Calculated properties

AlLaO3 (space group Imma, #74), temperature: 300
functional: PBEsol
share of the heat-carrying phonons' scattering that is by four-phonon collisions at 300 K by the Boltzmann equation in PBEsol: 11 %
free path beyond which half of the heat is carried at 300 K by the Boltzmann equation in PBEsol: 3.9 nm